Simulation summary

LaMnOSb in P4/nmm, No. 129 by r²SCAN => volume of the conventional unit cell 173.4 Å³, number of atoms in the cell 8
face-centered cubic platinum by optB88-vdW => volume of the conventional unit cell 63.02 Å³, number of atoms in the cell 4
K2NaAsBr2Cl4 in I4/mmm by MS-B86bl => unit cell volume (20 atoms) 633.1 Å³
SnSi2 in I41/amd by r²SCAN => volume of the unit cell (Z = 4) 295.0 Å³
GeMoTc6 in P4/mmm, No. 123 by r²SCAN => unit cell volume 115.7 Å³, number of atoms in the cell 8
SrSbAsO6 in P312 by SevenNet-0 (machine-learned potential) => unit cell volume 126.4 Å³, number of formula units Z 1, volume per atom 14.04 Å³
TiRhZn in P4mm by HSE => unit-cell volume 87.71 Å³, number of atoms in the cell 6, volume per atom 14.62 Å³
Sr2AlNbO6 (strontium aluminum niobate) in Fm-3m, No. 225 by OFR2 => conventional cell volume (40 atoms) 469.7 Å³